According to r²SCAN+rVV10, orthorhombic RbGdMnSe3 (Cmcm, no. 63) has a magnetic moment per formula unit of 0.00 μB.
According to r²SCANh, triclinic Zn16ReP7N24 (P1, no. 1) (remark: the magnetic order is undecided) has a net magnetic moment of 2.00 μB per formula unit.